First-principles data

rigid-ion Morse (force field) predicts that SnGeO4 (Pmn21) has a volume per atom of 10.6 Å³ per atom.